Calculated properties

Within r²SCAN, MgNb2Ir3Sb3 (Cc) is found to have an electron effective mass along b of 0.50 mₑ, an electron effective mass at 13° from [101] of 0.56 mₑ and an electron effective mass at 13° from [10$\bar{1}$] of 0.85 mₑ.
Mn$_{3}$Sn$_{2}$V(PO$_{4}$)$_{6}$ (R3, No. 146) was studied in r2SCAN+U, where its effective density of states at the valence band edge at 300 K equals 2.2e+20 cm^-3, its E(VB) − E(VB−1) in the spin channel of the valence-band maximum equals 0.21 eV and its energy separation between the spin-up and spin-down valence-band maxima equals 0.77 eV.
La5Ru3Zn2 (I213) was studied in r²SCAN, where its nearest-neighbour bond length d(Ru–Zn) equals 2.66 Å and its nearest-neighbour bond length d(La–Ru) equals 2.82 Å.
magnesium orthovanadate (Cmce, No. 64) (under uniaxial strain of +1.2% in the [001] direction) was studied in PBEsol, where its lowest zone-centre optic mode frequency (negative when imaginary) equals 135.1 cm⁻¹, its relative permittivity ε$_{r}$ (electronic contribution, averaged over directions) equals 3.793 and its orientationally averaged refractive index in the long-wavelength limit equals 1.948.
Ba$_{2}$ScPd$_{7}$P$_{3}$ (I$\bar{4}$m2, No. 119) was studied in r²SCAN, where its nearest-neighbour bond length d(Pd–P) equals 2.42 Å, its minimum Pd–Pd interatomic distance equals 2.80 Å, its nearest-neighbour bond length d(Sc–Pd) equals 2.80 Å and its nearest-neighbour bond length d(Ba–P) equals 3.17 Å.
Within r²SCAN, SrIrZn$_{3}$ (P4/nmm, No. 129) (remark: metallic, and in good metals electrons carry most of the heat) is found to have a Pugh ratio (K/G) of 2.72, a longitudinal acoustic velocity of 3.64 km/s, a shear-wave speed c$_{s}$ of 1.81 km/s, an average sound velocity of 2.03 km/s, a Debye characteristic temperature of 220 K and a glass limit of κ$_{lat}$ of 0.53 W/(m·K).
Within r2SCAN with HSE06 band edges, fluorine at the oxygen position (FO) in wolframite-type magnesium molybdate (P2/c, No. 13) (Wyckoff position 4g (0.28, 0.39, 0.06), chemical potential limit giving the lowest defect formation energy) (remark: further charges may be stable) is found to have a formation energy with the Fermi level at midgap of -0.67 eV.
GeSb2Te4 (R3m) was studied in r2SCAN and r2SCAN+rVV10, where its optical dielectric constant equals 39.5, its ε$_{0}$ − ε$_{∞}$ equals 57.0, its refr. index equals 6.29, its birefringence δ equals 1.975, its electronic zero-frequency reflectivity R(0) equals 0.526 and its α$_{el}$ equals 48.8 Å³ per formula unit. In the lab, GeSb2Te4 (rock salt, Fm-3m) shows a refractive index of 3.6 (film, at 650 nm, metastable crystalline).
Within r²SCAN, Pt$_{2}$SnSb (P$\bar{6}$m2, No. 187) is found to have a worst-axis ρ$_{0λ}$ of 18.9 ×10⁻¹⁶ Ω m².
Within r2SCAN+rVV10, Rb$_{3}$Ac$_{2}$BiS$_{6}$ (C2/m, No. 12) is found to have an out-of-plane (⊥ ab) electron effective mass m* of 0.60 mₑ, an electron mass parallel to the a-axis of 0.85 mₑ and an electron effective mass along b of 0.86 mₑ.
Co$_{4}$CuIn$_{5}$ (P4/mmm, No. 123) was studied in optB86b-vdW, where its magnetic moment equals 0.1 μ_B/atom.
Ba$_{3}$AgSb$_{2}$O$_{9}$ (P$\bar{3}$m1, No. 164) was studied in r²SCAN, where its bare plasma frequency ω$_{pl}$ equals 1.18 eV, its rms electron group velocity at E$_{F}$ equals 3.12 ×10⁵ m/s, its ρλ equals 111 ×10⁻¹⁶ Ω m², its minimum plasma frequency equals 0.18 eV, its largest principal value of ω$_{p}$ equals 1.44 eV and its resistivity–mean free path product along the best axis equals 74.9 ×10⁻¹⁶ Ω m².
Nitrogen at the oxygen position (NO) in calcium magnesium metasilicate (C2/c, No. 15) (on the 8f position with (x, y, z) = (0.15, 0.49, 0.43)) was studied in HSE06, where its E(0/1+) - E$_{VBM}$ equals 1.29 eV, its donor ionization energy (0/1+) equals 5.21 eV, its acceptor ionization energy (1−/0) equals 2.83 eV and its E$_{CBM}$ - E(1−/0) equals 3.68 eV.
The (010) surface of SrLaAuSTe2 (Cmcm) (14.4 Å film) was studied in HSE06, where its computed E$_{g}$ (direct) equals 1.325 eV.
LiCeIn$_{2}$Cl$_{6}$ (C2/m, No. 12) was studied in r2SCAN+U, where its mean Bader charge on lithium atoms equals 0.92 e, its mean Bader charge on cerium atoms equals 2.08 e, its mean Bader charge on indium atoms equals 0.82 e and its mean Bader charge on chlorine atoms equals -0.77 e.
Within r2SCAN+U, α-MnMoO4-type chromium vanadate (for T = 300 K) is found to have a phonon thermal conductivity along the a axis of 9.5 W/(m·K), a κ$_{L}$,b of 8.1 W/(m·K) and a phonon thermal conductivity parallel to c of 10 W/(m·K).